DFT results

Calculations on FeCo$_4$Ni (P3m1) with EAM (force field) yield an incompressibility of 173 GPa. With PBEsol, we obtain for CaCoGa$_4$ (Cmcm) an incompressibility of 78 GPa.